Simulation summary

Compound & Space group & System & Method & Remark & Result \\
\hline
Ti3Te4 & P63/m & on the lattice of Sb3Te4 & DFT (r2SCAN) & - & density of states N(E) averaged over approximately E_F ± 0.4 eV 1.163 states/eV per atom \\
W₄Ti₂C₃Si₃ & P3m1, No. 156 & - & DFT-LDA & - & density of states N(E) averaged over approximately E_F ± 0.4 eV 0.494 states/eV per atom \\
Sr₄PdZn₃ & Pmm2, No. 25 & neutral strontium vacancy (next to 2 Pd and 4 Zn), 32-atom cell & hybrid DFT (HSE06) & - & density of states N(E) averaged over approximately E_F ± 0.4 eV 0.560 states/eV per atom \\
Ba₂Ag₈ZnHg & P-6m2, No. 187 & - & mBEEF & - & density of states N(E) averaged over approximately E_F ± 0.4 eV 0.371 states/eV per atom \\
Cu₁₀SnGe & C2/m, No. 12 & at 1.5 GPa & hybrid DFT (HSE06) & - & density of states N(E) averaged over approximately E_F ± 0.4 eV 0.218 states/eV per atom \\
HfTaW₆S₁₂Se₄ & Imm2, No. 44 & at 1 GPa & rVV10 & - & density of states N(E) averaged over approximately E_F ± 0.4 eV 0.206 states/eV per atom \\
TiMo₃SSe₇ & Cm, No. 8 & at 4 GPa & mBEEF & - & density of states N(E) averaged over approximately E_F ± 0.4 eV 0.295 states/eV per atom \\
BaCoRhP2 & I-4m2 & - & DFT (r2SCAN) & - & density of states N(E) averaged over approximately E_F ± 0.4 eV 0.708 states/eV per atom \\
Ba₃Al₃CdAu₄ & Cm, No. 8 & - & DFT (r2SCAN) & - & density of states N(E) averaged over approximately E_F ± 0.4 eV 0.427 states/eV per atom \\
Fe₂CoPt₅Ni₄ & P1, No. 1 & - & DFT (r2SCAN) & - & density of states N(E) averaged over approximately E_F ± 0.4 eV 0.745 states/eV per atom; spin polarization ratio near the Fermi energy -57.89 %; largest single-site spin moment (m_max) 3.365 μ_B; enthalpy of mixing ΔH_mix from the P-1 end members FePt₃Ni₂ and FeCo₃Ni₂ -9.738 meV atom⁻¹ \\
MgZrCo & Cmcm, No. 63 & neutral zirconium vacancy, 36-atom cell & DFT (r2SCAN) & - & density of states N(E) averaged over approximately E_F ± 0.4 eV 0.705 states/eV per atom; spin polarization ratio near the Fermi energy -14.72 %; largest single-site spin moment (m_max) 1.258 μ_B \\
MnCo2Ga3 & P4/mmm & neutral Co-on-Mn antisite, 24-atom cell & DFT (PBEsol) & - & density of states N(E) averaged over approximately E_F ± 0.4 eV 0.608 states/eV per atom; spin polarization ratio near the Fermi energy -13.50 %; net μ_spin per cell 6.332 μ_B; largest single-site spin moment (m_max) 2.316 μ_B \\
Sr3Au2Sn2Pb2 & Cm & - & DFT (PBEsol) & - & density of states N(E) averaged over approximately E_F ± 0.4 eV 0.405 states/eV per atom; arithmetic mean of the Voigt and Reuss shear moduli 21.57 GPa; Young's modulus (Voigt–Reuss–Hill average) 55.89 GPa; highest zone-center phonon frequency of the computed cell 161.6 cm-1; enthalpy of mixing ΔH_mix from the C2/m end members Sr₃Au₂Sn₄ and Sr₃Au₂Pb₄ 1.752 meV atom⁻¹; Poisson's ratio (Voigt–Reuss–Hill average) 0.296 \\
NbW₄Si₃C₈ & P3m1, No. 156 & - & DFT (PBEsol) & - & density of states N(E) averaged over approximately E_F ± 0.4 eV 0.461 states/eV per atom \\
HfSnPt₂Se₈ & C2/m, No. 12 & - & MS1 & - & density of states N(E) averaged over approximately E_F ± 0.4 eV 0.186 states/eV per atom \\
HfVPt2Se8 & P2/m & spins ferromagnetic & rVV10 & - & density of states N(E) averaged over approximately E_F ± 0.4 eV 0.440 states/eV per atom; spin polarization ratio near the Fermi energy 45.04 %; largest single-site spin moment (m_max) 1.350 μ_B \\
Ca₄Ag₃AuSb₄ & Imm2, No. 44 & - & DFT-LDA & - & density of states N(E) averaged over approximately E_F ± 0.4 eV 0.126 states/eV per atom \\
Ti₄P₃ & I-43d, No. 220 & sulfur replacing phosphorus, 1 in 12 & r2SCAN+SOC & - & density of states N(E) averaged over approximately E_F ± 0.4 eV 0.690 states/eV per atom \\
Sc₃AlN₂ & P6₃/mmc, No. 194 & neutral nitrogen vacancy, 48-atom cell & HISS & - & density of states N(E) averaged over approximately E_F ± 0.4 eV 0.289 states/eV per atom \\
CrCu3Se4 & P-43m & - & optB88-vdW & - & density of states N(E) averaged over approximately E_F ± 0.4 eV 0.333 states/eV per atom; spin polarization ratio near the Fermi energy 85.46 %; largest single-site spin moment (m_max) 1.311 μ_B \\
ZrTa3C4 & I4/mmm & - & optB88-vdW & - & density of states N(E) averaged over approximately E_F ± 0.4 eV 0.307 states/eV per atom \\
Zr₂Ti₂Se₅Te₃ & P1, No. 1 & - & mBEEF & - & density of states N(E) averaged over approximately E_F ± 0.4 eV 0.329 states/eV per atom \\
Hf₃TaS₂Te₃Se₃ & Pm, No. 6 & - & OFR2 & - & density of states N(E) averaged over approximately E_F ± 0.4 eV 0.359 states/eV per atom \\
La2Cu3ZnAl4 & P-4m2 & neutral La vacancy, 30-atom cell & r2SCAN+rVV10+SOC & - & density of states N(E) averaged over approximately E_F ± 0.4 eV 0.504 states/eV per atom \\
Pt₅PbP & P4/mmm, No. 123 & - & BLYP & - & density of states N(E) averaged over approximately E_F ± 0.4 eV 0.368 states/eV per atom \\
Sc₄FeRu₃ & Im-3m, No. 229 & - & PBEsol+SOC & - & density of states N(E) averaged over approximately E_F ± 0.4 eV 1.012 states/eV per atom; largest single-site spin moment (m_max) 1.663 μ_B; largest single-atom μ_orb (magnitude) 0.114 μ_B; enthalpy of mixing ΔH_mix from the Pm-3m end members ScFe and ScRu -2.364 meV atom⁻¹ \\
Fe₅CoPt₄ & Pmmm, No. 47 & palladium replacing cobalt, 1 in 4 & r2SCAN+rVV10 & - & density of states N(E) averaged over approximately E_F ± 0.4 eV 0.652 states/eV per atom; spin polarization ratio near the Fermi energy -61.98 %; net μ_spin per cell 75.08 μ_B; largest single-site spin moment (m_max) 3.312 μ_B \\
TaPt & Pmma, No. 51 & neutral platinum vacancy (site 1 of 2), 24-atom cell & r2SCAN+SOC & - & density of states N(E) averaged over approximately E_F ± 0.4 eV 0.550 states/eV per atom \\
AgIn₄Bi & Pm, No. 6 & lead replacing indium (site 3 of 4), 12.5% Pb & hybrid DFT (HSE06) & - & density of states N(E) averaged over approximately E_F ± 0.4 eV 0.379 states/eV per atom \\
CsLiCdF₆ & P-31c, No. 163 & - & DFT (PBEsol) & doubtful: two programs disagree under PBEsol & density of states N(E) averaged over approximately E_F ± 0.4 eV 0.706 states/eV per atom \\
Au₂Ga & I4/mmm, No. 139 & - & TM & - & density of states N(E) averaged over approximately E_F ± 0.4 eV 0.287 states/eV per atom \\
MgLa4Co & F-43m & Ir substituting for Co, 1 in 4 & OFR2 & - & density of states N(E) averaged over approximately E_F ± 0.4 eV 1.127 states/eV per atom \\